Calculated properties

| compound | method | grain boundary energy [J/m²] | grain-boundary embrittlement energy E_emb [eV per solute] | segregation energy E_seg of the most weakly bound solute atom [eV] | grain-boundary expansion e_GB [Å] |
|---|---|---|---|---|---|
| Y-decorated Σ11(113) boundary in Pd | PBE | 0.188 | 0.042 | -0.285 | 0.730 |